1. orthorhombic Mn1 Ni1 P2 [Pmn21, no. 31]: r2SCAN + SOC magnetic anisotropy constant 0.38 MJ/m³, magnetic anisotropy energy 0.12 meV per magnetic atom
2. triclinic F11 H2 K1 Ti2(1 0 0) surface [P-1, no. 2], top layer 2 F, then F: r2SCAN outer atoms move out from slab middle (F) 0.04 Å
3. tetragonal Ag1 Br7 Cs2 [I4/mmm, no. 139]: LAK formation energy -1.13 eV/atom
4. trigonal Na2Se (sodium selenide) [P-3m1, no. 164]: r2SCAN (remark: without LO-TO splitting) highest zone-center phonon frequency 188 cm-1
5. hexagonal Ag1 Al2 Mg6 [P-62m, no. 189]: r2SCAN states at the Fermi level per eV per atom of its element (Ag 4d) 0.029, states at the Fermi level per eV per atom of its element (Al 3p) 0.65
6. tetragonal Ba1 Cr1 La1 O4 [I4mm, no. 107]: r2SCAN+U net magnetic moment 0.00 μB/atom
7. cubic Au1 Co2 S4 [Fd-3m, no. 227]: r2SCAN bulk modulus 123 GPa
8. rhombohedral H1 I2 La1 [R3m, no. 160]: rVV10 theoretical smallest direct gap 2.855 eV
9. monoclinic S1 Se1 Sn1 [C2/m, no. 12], at T = 300 K: r2SCAN+rVV10 frequency below which heat is carried (50%) 46 cm-1, frequency below which heat is carried (90%) 110 cm-1
10. monoclinic Na1 Sb5 Te8 [P2/m, no. 10]: HSE06 theoretical least direct gap 0.55 eV
11. tetragonal RuO2 (ruthenium dioxide) [P42/mnm, no. 136], (110) biaxial strain, ε = +2%: PBEsol electron-phonon coupling constant λ 0.756, electrons' mean free path at 300 K 4.308 nm
12. CuSnSbTe3 [P21/m]: r2SCAN+rVV10 mean Bader charge (Cu) 0.17 e, mean Bader charge (Sn) 0.65 e, mean Bader charge (Sb) 0.58 e, mean Bader charge (Te) -0.47 e